We ran DFT-r2SCAN on monoclinic Ag1 O6 Tl1 V2 (space group C2/c) and found that its energy above hull is 0.0 meV/atom, its cohesive energy is 5.13 eV/atom, its density is 5.45 g/cm³ and its formation energy with spin-orbit coupling is -1.973 eV/atom.

As measured, MnF3 (triclinic, distorted rhombohedral, P-1) has a density of 3.66 g/cm³ (powder, X-ray diffraction). When trigonal manganese trifluoride (MnF3) (space group P321) is calculated with r2SCAN+U, the energy above hull is 19 meV/atom and the density is 3.95 g/cm³.

When tetragonal Ce1 Cu2 O10 Ru1 Sr2 Y1 (space group I4mm) is calculated with r2SCAN+U, the energy above hull is 37 meV/atom and the density is 6.26 g/cm³.

We ran r2SCAN+U on orthorhombic Ba4 Fe1 O10 Ti2 (space group Cmce) and found that its energy above hull is 8 meV/atom and its density is 5.76 g/cm³.

When tetragonal As3 Ca5 F1 (space group I4/mcm) is calculated with DFT-r2SCAN, the energy above hull is 0.0 meV/atom, the cohesive energy is 4.08 eV/atom and the density is 3.43 g/cm³.

We ran r2SCAN+U on tetragonal Ca1 Cd1 F8 U1 (space group I-4m2) and found that its energy above hull is 79 meV/atom and its density is 5.49 g/cm³.

When triclinic Co1 Fe4 Mo5 O30 Sr10 (space group P-1) is calculated with r2SCAN+U, the energy above hull is 12 meV/atom and the density is 5.64 g/cm³.

When rruffite (Ca2Cu(AsO4)2·2H2O) is calculated with DFT-r2SCAN, the energy above hull is 0.0 meV/atom, the cohesive energy is 4.46 eV/atom and the density is 3.74 g/cm³.

When BiIn2Te4 (space group I4/m) is calculated with r2SCAN+rVV10, the energy above hull is 78 meV/atom, the cohesive energy is 2.85 eV/atom, the density is 6.30 g/cm³ and the formation energy with spin-orbit coupling is -0.280 eV/atom.

We ran DFT-r2SCAN on cubic Mg4 N12 P6 Se1 (space group I-43m) and found that its energy above hull is 0.0 meV/atom, its cohesive energy is 4.79 eV/atom and its density is 3.04 g/cm³.

We ran DFT-r2SCAN on LaBS3 (space group P21/m) and found that its energy above hull is 66 meV/atom, its cohesive energy is 5.29 eV/atom and its density is 3.71 g/cm³.

When monoclinic Cs3 Nd1 Sm2 Te6 (space group C2/m) is calculated with r2SCAN+rVV10 (remark: 4f levels left out), the energy above hull is 0.0 meV/atom, the density is 5.51 g/cm³ and the formation energy with spin-orbit coupling is -1.669 eV/atom.

When Rb2Hg2PdBr4Cl4 (space group C2/m) is calculated with r2SCAN+rVV10, the energy above hull is 0.0 meV/atom, the cohesive energy is 2.62 eV/atom, the density is 5.07 g/cm³ and the formation energy with spin-orbit coupling is -1.170 eV/atom.

Measurements on La2Zr2O7 (pyrochlore, Fd-3m) find a density of 6 g/cm³ (theoretical density from XRD lattice parameter, X-ray diffraction). We ran DFT-r2SCAN on orthorhombic lanthanum zirconate (La2Zr2O7) (space group Cmc2_1) and found that its energy above hull is 70 meV/atom, its cohesive energy is 7.29 eV/atom and its density is 5.83 g/cm³.

We ran r2SCAN+U on K2AgCoF6 (space group Immm) and found that its energy above hull is 12 meV/atom.

When CaPa(PO4)2 (space group P-1) is calculated with DFT-r2SCAN, the energy above hull is 0.0 meV/atom, the cohesive energy is 6.26 eV/atom, the density is 5.40 g/cm³ and the formation energy with spin-orbit coupling is -3.095 eV/atom.